InHfF$_{5}$ in Imm2 / SevenNet-0 (machine-learned potential) (remark: doubtful) / conventional cell volume: 306.8 Å³ / number of formula units Z: 2
4H-Ge / LDA / conventional cell volume (8 atoms): 174.4 Å³
monoclinic Cu2SiS3 in Cc / r²SCAN / conventional cell volume: 417.4 Å³ / number of formula units Z: 4 / volume per atom: 17.39 Å³
MgCuP in P6$_{3}$mc / r2SCAN+rVV10 / conventional cell volume (Z = 2): 88.26 Å³
LuCuO$_{3}$ in Pna2$_{1}$ / r2SCAN+U / conventional cell volume: 474.4 Å³ / number of formula units Z: 8
Hg$_{2}$MnPN$_{4}$ in Fmm2 / HISS / conventional cell volume: 402.2 Å³ / number of atoms in the cell: 32 / volume per atom: 12.57 Å³
MgCu3S3Te in P3m1 / GGA-PBEsol / conventional cell volume: 318.7 Å³ / number of atoms in the cell: 16
RuCoNiSi$_{6}$ in I4mm / MACE-MPA-0 (machine-learned potential) / conventional cell volume (Z = 2): 248.7 Å³